Calculated properties

| Crystal | Symmetry | System | Method | Remark | Result |
|---|---|---|---|---|---|
| ZrVSi/6H-SiC(0001) Schottky contact | - | - | r2SCAN | - | interface energy 1.87 J/m² |
| InMgCuTe3 | C222_1, #20 | - | r2SCAN+rVV10 | - | computed band gap 0.95 eV |
| monoclinic ZrO2 | P21/c | La on Zr's site next to N on O's site | HSE06 | the host may rearrange around La_Zr–N_O(+4) | binding energy (positive if they attract) (La_Zr(-1) + N_O(+5) → La_Zr–N_O(+4)) 1.35 eV |
| Be3ZnSe4 | P-43m, #215 | - | r2SCAN | - | strongest Raman line 107 cm-1; strongest Raman line percent of area 31; strongest Raman line efficiency 140 ×10⁻⁹ per cm per sr; total Raman efficiency 440 ×10⁻⁹ per cm per sr; mean electronic permittivity 5.78 |
| Ag2RaCl6 | Immm, #71 | - | r2SCAN | without LO-TO splitting | highest zone-center phonon 309 cm-1 |
| Al2InScN4 | P2/m, #10 | - | PBEsol | doubtful | electron effective mass 0.55 m_e |
| Pm-3m VRh3(100) on I-42d MgGeAs2(001) | - | - | r2SCAN+rVV10 with HSE06 band edges | this method failed a lab check: a barrier's change between two metals on one substrate | electron barrier 1.11 eV; hole barrier 0.40 eV |
| Bi2GaPd3 | Cmc2_1, #36 | - | r2SCAN | - | quadrupole coupling size (Bi) 330 MHz; highest NQR line (Bi) 53.3 MHz |